Simulation summary

[r2SCAN+rVV10] K₂LiS₂Se₂Ta (Fmm2): maximum thickness-mode coupling k_t² for longitudinal bulk acoustic waves = 5.0 %, maximum longitudinal piezoelectric coefficient d33 = 20.1 pC/N, maximum longitudinal piezoelectric constant e33 = 0.36 C/m2, maximum effective transverse piezoelectric coefficient e31,f = 0.42 C/m2, piezoelectric voltage coefficient g33 along the direction of its maximum = 249.5 mV m/N, (e31,f²/ε)_max = 2.4 GPa
[r2SCAN] LiMgN₄ScW (Pc): maximum thickness-mode coupling k_t² for longitudinal bulk acoustic waves = 27.1 %, maximum longitudinal piezoelectric coefficient d33 = 29.8 pC/N, maximum longitudinal piezoelectric constant e33 = 2.72 C/m2, maximum effective transverse piezoelectric coefficient e31,f = 1.69 C/m2, piezoelectric voltage coefficient g33 along the direction of its maximum = 131.8 mV m/N, (e31,f²/ε)_max = 22.9 GPa